First-principles data

Calculations on Zr2V2FeCo [Amm2, no. 38] with DFT (r2SCAN) yield a net magnetic moment of 0.00 μB per atom.
With DFT (r2SCAN), we obtain for LaAg2BiS4 [P2/m] an elastic constant (C44) of 16.9 GPa, an elastic constant (C55) of 12.9 GPa, an elastic constant (C66) of 15.0 GPa, an elastic constant (C15) of 2.6 GPa, an elastic constant (C25) of -7.0 GPa and an elastic constant (C35) of -5.7 GPa.
Calculations on Pt2In [I4/mmm] (at 15 GPa) with DFT (r2SCAN) yield a density of 17.86 g/cm³, a mean distance to the nearest neighbour of 2.747 Å and a shortest distance from Pt to another atom of 2.747 Å.
With DFT (r2SCAN), we obtain for LaIrGe2(010) [Cmcm, no. 63] (top layer Ge, then La) a surface energy of 1.30 J/m².
Calculations on SrPd5Si2 [Immm] with DFT (r2SCAN) yield an elastic constant (C44) of 33.4 GPa, an elastic constant (C55) of 71.3 GPa and an elastic constant (C66) of 55.9 GPa.
Calculations on TiMn [Pm-3m] with DFT (r2SCAN) yield an interband ε2 (0.5 eV) of 74, an interband ε2 (0.75 eV) of 45, an interband ε2 (1 eV) of 27, an interband ε2 (1.25 eV) of 21, an interband ε2 (1.5 eV) of 16 and an interband ε2 (2 eV) of 14.
With r²SCAN+rVV10, we obtain for CsYTe4 [P4/nbm, no. 125] an energy above hull of 0.0 meV/atom, a cohesive energy of 3.66 eV/atom, a density of 5.50 g/cm³ and a formation energy with spin-orbit coupling of -1.126 eV/atom.
With DFT (r2SCAN), we obtain for V3CrC [C2/m] an elastic constant (C46) of 22.2 GPa.
Calculations on Ta5Nb2 [P6/mmm, no. 191] with DFT (r2SCAN) yield a net magnetic moment of 0.00 μB per atom.
With r²SCAN+rVV10, we obtain for BaXeF8 [P422, no. 89] a density of 4.81 g/cm³, an energy above competing phases of 13 meV/atom and a cohesive energy of 2.72 eV/atom.
With hybrid DFT (HSE06), we obtain for Rb2AgRhCl6 [P-3m1, no. 164] a theoretical least direct gap of 2.85 eV and a theoretical band gap with spin-orbit coupling of 2.76 eV.
Calculations on NiNbP2 [P63/mmc, no. 194] (at the lattice parameters of NiMoP2) with DFT (PBEsol) yield a resistivity from phonons at 300 K (in the basal plane) of 18.12 μΩ cm, a resistivity from phonons at 300 K (along c) of 8.566 μΩ cm, an electron-phonon coupling constant λ of 0.287 and an electrons' mean free path at 300 K of 10.51 nm.